* N$_2$Sc$_8$Si$_3$Sn [Amm2, No. 38]: PET-OMat-S (machine-learned potential) volume of the conventional unit cell 526.7 Å³, number of formula units Z 2
* TiMo2Mn4Al [R-3m]: r2SCAN meta-GGA volume of the conventional unit cell (hexagonal axes) 308.4 Å³, number of atoms in the cell 24, volume per atom 12.85 Å³
* Ba$_2$EuGd$_4$O$_9$ [R3, No. 146]: PBE+U volume of the conventional unit cell (hexagonal axes, Z = 3) 850.1 Å³
* AgBiP$_2$S$_6$ [P-1, No. 2]: PBE+D3 volume of the conventional unit cell 426.4 Å³, number of atoms in the cell 20